First-principles data

Calculations on LiSiON (space group Pca21) with G0W0@r2SCAN yield a lowest direct QP gap from one-shot GW starting from r2SCAN of 8.33 eV and an offset of the smallest direct gap above the band gap in G0W0 starting from r2SCAN of 0.00 eV.

Calculations on CsKSe (space group F-43m, No. 216) with r2SCAN+rVV10 yield a volume of 43.6 Å3/atom.

Calculations on ScInGaN3 (space group P3m1, No. 156) with PBE yield a stiffness matrix element C13 of 91.84 GPa, a stiffness matrix element C33 of 379.5 GPa, a stiffness matrix element C44 of 92.52 GPa, a Poisson's ratio (Hill) of 0.265, a polycrystalline longitudinal elastic wave velocity v_l of 7.116 km s⁻¹ and a transverse elastic wave velocity in the polycrystal of 4.025 km s⁻¹.

Calculations on TaW3 (space group Cmmm, No. 65) with EAM (force field) yield a lowest Γ-point phonon frequency excluding acoustic modes (imaginary reported as negative) of 78.12 cm^-1.

With HSE06, we obtain for Cs5Pb3F15 (space group P6_3mc, No. 186) a computed energy band gap of 3.12 eV.

Calculations on Mo2Re (space group I4/mmm, No. 139) with r2SCAN yield a net magnetic moment μ of 0.00 μB/atom.

Calculations on ScGa2AlN4 (space group Cmmm, No. 65) with LDA yield a computed energy band gap of 0.20 eV.

With DD-r2SCANH with spin-orbit coupling, we obtain for strontium metavanadate (space group C2/m, No. 12) a computed energy band gap of 5.73 eV.

With r2SCAN, we obtain for Ba2NiSe (space group Cmcm, No. 63) a density of 4.94 g/cm³, an E_coh per atom of 3.91 eV atom⁻¹ and a density of states at the Fermi energy of 0.473 per eV per atom.

Calculations on K2RhTl (space group Fm-3m, No. 225) with r2SCAN yield a max. atomic moment of 0.91 μB, a net magnetization of 0.00 T, a magnitude of the spin polarization at the Fermi level of 0.0 % and an energetic preference for ferromagnetism over the lowest-lying alternative ordering of -4.2 meV per magnetic atom.

With r2SCAN+U, we obtain for Li2NiTcO4 (space group P2/m, No. 10) a density of 5.28 g/cm³ and an energy above the convex hull of competing phases of 33 meV atom⁻¹.

With r2SCAN, we obtain for LaFe2Ge2 (space group I4/mmm, No. 139) a volume of 18.3 Å3/atom.